Simulation summary

1. LaMnSnO5 (P31m): r²SCAN+U cell volume (Z = 3) 312.7 Å³, volume per atom 13.03 Å³
2. Cu3ZnGa2 intermetallic (P4/mmm): DFT (r2SCAN) cell volume 78.11 Å³, number of formula units Z 1, volume per atom 13.02 Å³
3. calcium scandium nitride (Ca2ScN2) (P-3m1): DFT (r2SCAN) cell volume (5 atoms) 89.45 Å³
4. TiSeTe (P-3m1): rev-vdW-DF2 cell volume (6 atoms) 147.8 Å³
5. spinel In2CdSe4: DFT (PBEsol) cell volume (Z = 8) 1475 Å³
6. Mg2ZrSiO6 (R3): SevenNet-0+D3(BJ) (machine-learned potential) cell volume (hexagonal axes, Z = 3) 301.9 Å³, volume per atom 10.06 Å³
7. Na2GeO3 (Cmc21): MACE-MPA-0 (machine-learned potential) cell volume (Z = 4) 347.4 Å³
8. manganese telluride (MnTe2) (Pnnm): DFT (PBEsol) cell volume (6 atoms) 127.2 Å³
9. BaSrTiRuO6 (F-43m): SevenNet-0 (machine-learned potential) cell volume 513.3 Å³, number of formula units Z 4
10. La3AuIn3 intermetallic (C2/m): DFT (r2SCAN) cell volume 838.6 Å³, number of atoms in the cell 28
11. β-BaCu2S2: DFT (r2SCAN) cell volume 191.0 Å³, number of formula units Z 2, volume per atom 19.10 Å³
12. Mg2ZnGe2O7 (P-421m): MACE-MPA-0 (machine-learned potential) cell volume (24 atoms) 309.0 Å³, volume per atom 12.88 Å³
13. scandium silver silicide (ScAgSi2) (P4/nmm): hybrid DFT (HSE06) cell volume 134.8 Å³, number of formula units Z 2
14. zirconium tungsten oxide (ZrW2O8) (P-3m1): r²SCAN+rVV10 cell volume (11 atoms) 166.3 Å³
15. Tutton salt K2Cu(SO4)2·6H2O: r²SCAN+U cell volume 645.4 Å³, number of formula units Z 2, volume per atom 10.41 Å³
16. sodium scandium titanium oxide (NaScTi2O6) (P21/m): DFT (r2SCAN) cell volume (20 atoms) 207.6 Å³
17. lithium tin iodide (Li2SnI6) (P-31m): r²SCAN+rVV10 cell volume 311.1 Å³, number of atoms in the cell 9
18. Na2Lu2S3O (C2): hybrid DFT (HSE06) (remark: doubtful: the cell's symmetry or starting geometry may have kept it from a lower structure) cell volume 312.0 Å³, number of formula units Z 2, volume per atom 19.50 Å³
19. sodium thallium oxide (NaTlO2) (R-3m): hybrid DFT (HSE06) cell volume (hexagonal axes, 12 atoms) 160.6 Å³
20. NaTi5Te10 (P-1): r²SCAN+rVV10 cell volume 465.6 Å³, number of formula units Z 1, volume per atom 29.10 Å³
21. NbReS2Se2 (P3m1): rev-vdW-DF2 cell volume (Z = 1) 117.7 Å³
22. TiNbSi2As2 (P4mm): SevenNet-0 (machine-learned potential) cell volume 97.68 Å³, number of atoms in the cell 6
23. NiPdIn4 (P4/mmm): r²SCAN+rVV10 cell volume 122.2 Å³, number of atoms in the cell 6, volume per atom 20.37 Å³
24. WMo2 (Cmcm): EAM (force field) cell volume (Z = 4) 189.7 Å³